C4H10Cl4HfSe2 in P2_1
functional: r²SCAN+rVV10 shifted to the HSE06 gap
direct absorption edge (α = 1 μm⁻¹): 4.57 eV
calculated E_onset − Eg: 0.01 eV
direct absorption edge (α = 10 μm⁻¹): 4.73 eV
direct absorption coefficient at 589 nm: 0.00 per μm
theoretical maximum power conversion efficiency of a 0.5 μm thick solar cell from direct absorption: 0.0 %

ZrBi2CaO6 in R3
functional: r²SCAN shifted to the HSE06 gap
direct absorption edge (α = 1 μm⁻¹): 4.40 eV
calculated E_onset − Eg: 0.09 eV
direct absorption edge (α = 10 μm⁻¹): 4.45 eV
direct absorption coefficient at 589 nm: 0.00 per μm
theoretical maximum power conversion efficiency of a 0.5 μm thick solar cell from direct absorption: 0.0 %

Ag2CO2Br2 in C2/m
functional: r²SCAN+rVV10 shifted to the HSE06 gap
direct absorption edge (α = 1 μm⁻¹): 3.04 eV
calculated E_onset − Eg: 0.03 eV
direct absorption edge (α = 10 μm⁻¹): 5.05 eV
direct absorption coefficient at 589 nm: 0.00 per μm
theoretical maximum power conversion efficiency of a 0.5 μm thick solar cell from direct absorption: 4.0 %